Calculated properties

Ba2IrO6 (Fm-3m); DFT (r2SCAN); a-axis lattice constant 8.171 Å
Ge4La3Pd7 (C2/m, No. 12); PBEsol+DMFT at 600 K with a fixed double counting; percentage of magnetic-ion-derived states at the poorer edge of the DMFT gap Eg, reported as 0 if Eg is zero or set by a wide band 0.00 %